Crystal & Symmetry & Method & Result \\
\hline
ordered Sn₀.₂₅Si₀.₂₅Ge₀.₅ & P3̄m1, No. 164 & DFT (r2SCAN) & unit cell volume 200.5 Å³; number of atoms in the cell 8; volume per atom 25.06 Å³ \\
Y₃TaO₇ & Cmmm, No. 65 & MACE-MPA-0+D3(BJ) (machine-learned potential) & unit cell volume (Z = 2) 299.8 Å³ \\
312 MAX phase Ti₃C₂Ge & - & DFT-PBEsol & unit cell volume (12 atoms) 144.3 Å³; volume per atom 12.03 Å³ \\
Hf4Fe2PdPtSb4 & I-4 & PET-OMat-S (machine-learned potential) & unit cell volume (24 atoms) 481.4 Å³ \\
PbSn₃TeSe₃ & Amm2, No. 38 & DFT-PBEsol & unit cell volume (Z = 2) 450.7 Å³ \\
Zr₈Sn & I4/mmm, No. 139 & DFT (r2SCAN) & unit cell volume (Z = 2) 412.4 Å³ \\
Ca₇Mg₆Si₁₄ & P6/mmm, No. 191 & DFT (r2SCAN) & unit cell volume 607.0 Å³; number of atoms in the cell 27; volume per atom 22.48 Å³ \\
Sc2SiTe & R-3m & DFT-PBEsol & unit cell volume (hexagonal axes) 265.8 Å³; number of formula units Z 3 \\
NaLaSn₂O₆ & I4̄2m, No. 121 & DFT (r2SCAN) & unit cell volume (20 atoms) 257.8 Å³ \\
SrSI & P2₁/c, No. 14 & rev-vdW-DF2 & unit cell volume 367.2 Å³; number of atoms in the cell 12 \\
LiNbRhAl & P4/nmm, No. 129 & DFT (r2SCAN) & unit cell volume (8 atoms) 126.2 Å³ \\
ordered BaZn₀.₅Mg₀.₅ & Imm2, No. 44 & DFT (r2SCAN) & unit cell volume (8 atoms) 290.6 Å³ \\